Calculated properties

Compound, Symmetry, Case, Method, Maximum first-shell bond length around iridium [angstrom], Strain perpendicular to the (100) plane [%]
Ba3NiRu2Ir3As6, F222, "biaxial ε∥ = +2.4%, (100) plane", r2SCAN, 2.438, -1.513